compound	symmetry	method	result
PtCu	Cmcm	r²SCAN	volume of the unit cell (8 atoms) 108.1 Å³
Ta5Ni	P63/mmc	GGA-PBEsol	cell volume 203.0 Å³; number of atoms in the cell 12